Calculated properties

Cs2Na3LiBiAs [Pm] by PBEsol+D3 (remark: doubtful: the gap is so narrow that the bands may be inverted) → effective mass of electrons 0.07 m_0
BiHfLaO6 [P312] by HSE12s → effective mass of electrons 0.60 m_0
K3YbB2O6 [Pnnm] by r2SCAN → effective mass of electrons 24.00 m_0
NaAs [P21/c] by r2SCAN → effective mass of electrons 0.37 m_0
ZnSb2O3Cl2 [Pnma] by r²SCAN+rVV10 → effective mass of electrons 1.30 m_0
Sr4SbAsI2 [P2/m] by r²SCAN+rVV10 → effective mass of electrons 0.42 m_0
Sc2CuAgSe4 [I-42m] by r²SCAN+D3(BJ)-ATM → effective mass of electrons 1.69 m_0
rhombohedral indium sesquioxide, +6.75% [1-100]/[11-20] shear strain by HLE16 → effective mass of electrons 0.23 m_0 [measured: unstrained In2O3 (Ia-3): electron mass 0.3 m_e (density-of-states)]
BeLiNaS2 [Ima2] by PBEsol → effective mass of electrons 0.81 m_0
CdGeIn4O8 [R3m] by PBEsol+D3(BJ) (remark: doubtful: the gap is so narrow that the bands may be inverted) → effective mass of electrons 0.84 m_0
Lu4Y3GdO12 [Pm] by HISS → effective mass of electrons 0.48 m_0
Zn2AsN3 [Cmc21] by vdW-DF3-opt1 → effective mass of electrons 0.16 m_0
CrZrO4 [P1] by r²SCAN+U → effective mass of electrons 14.00 m_0
NaCuHfSeS2 [Cmcm] by r2SCAN → effective mass of electrons 0.69 m_0
InCs2P [Amm2] by r2SCAN → effective mass of electrons 0.84 m_0
titanous chloride [C2/c] by r²SCAN+U+rVV10 → effective mass of electrons 17.00 m_0
Pb6S3Se2Te [P3m1] by HSE06 → effective mass of electrons 0.30 m_0
VAg2LiS3Se [Cm] by HSE06 (remark: doubtful) → effective mass of electrons 2.73 m_0
Bi3Mg6Sb [Cmc21] by r²SCAN+rVV10 → effective mass of electrons 0.25 m_0
SnIn2I4 [C2/m] by MS-B86bl (remark: doubtful) → effective mass of electrons 0.49 m_0
Cu2YLaO4 [P-3m1] by TM → effective mass of electrons 0.85 m_0
CsTl(SO4)2 [P-3] by r2SCAN → effective mass of electrons 1.90 m_0
Ac2SeO6 [Fm-3m] by r2SCAN → effective mass of electrons 0.51 m_0
BaCoO3 [Cmcm] by r²SCAN+U → effective mass of electrons 1.80 m_0